compound & symmetry & system & method & remark & calculated band gap [eV] \\
\hline
CdHgZnTe3 & P3m1 & - & r²SCAN & - & 0.61 \\
CsCl-type potassium hydride & - & +2.4% biaxial strain parallel to (001) & HSE & - & 3.07 \\
uranium neptunium oxide UNp$_{2}$O$_{6}$ & Immm & - & r²SCAN & - & 0.31 \\
C$_{22}$H$_{24}$O$_{16}$Pr$_{2}$ & P$\bar{1}$ & - & HSE & 4f levels left out & 4.59 \\
Au-Ag compound AuAg & P$\bar{3}$m1 & - & GGA-PBEsol & - & 0.00 \\
gadolinium terbium silver selenide GdTbAg$_{2}$Se$_{4}$ & Cmm2 & - & HSE & 4f levels left out & 1.82 \\
calcium copper tungsten oxide Ca$_{2}$CuWO$_{6}$ & P2$_{1}$/c & - & HSE & - & 2.87 \\
Ba-Pd-Al compound Ba$_{2}$PdAl$_{7}$ & P$\bar{4}$m2 & - & r²SCAN & - & 0.00 \\
potassium scandium neptunium telluride K$_{3}$Sc$_{3}$NpTe$_{8}$ & R$\bar{3}$m & - & HSE & - & 1.15 \\
Y-Rh-Bi compound Y$_{6}$Rh$_{2}$Bi & Immm & - & r²SCAN & - & 0.00 \\
strontium zinc iron nitride Sr$_{4}$ZnFeN$_{4}$ & C2/m & - & r²SCAN & - & 0.20 \\
AcAg2BSe4 & I222 & - & HSE & - & 0.88 \\
Pb3Bi2Se6 & R-3m & - & HSE & - & 0.73 \\
ErBi2O4I & P4/mmm & - & HSE & 4f levels left out & 2.20 \\
GeWSiN4 & R3m & - & evGW0 & - & 2.56 \\
C$_{16}$H$_{10}$ZnN$_{4}$O$_{2}$ & P$\bar{1}$ & - & LAK & - & 2.68 \\
Ca2HfO4 & Pbam & - & HSEsol & - & 5.42 \\
gadolinium molybdenum oxide Gd$_{5}$Mo$_{2}$O$_{12}$ & P1 & - & HSE & - & 1.59 \\
Mg2C3 & C2/m & - & HSE & - & 2.30 \\
thallium indium tungsten oxide TlInW$_{2}$O$_{8}$ & C2/c & - & r²SCAN & - & 2.87 \\
Sr4SbPBr2 & #119 & at 1 gigapascals & GGA-PBEsol & - & 0.83 \\
yttrium scandium indium nitride YSc$_{3}$InN$_{5}$ & Imm2 & - & HSE & - & 1.61 \\
gold gallium telluride AuGaTe$_{2}$ & I$\bar{4}$2d & - & AM05 & - & 0.00 \\
barium calcium tin oxide Ba$_{3}$CaSn$_{2}$O$_{9}$ & P$\bar{3}$m1 & - & HSE & - & 0.00 \\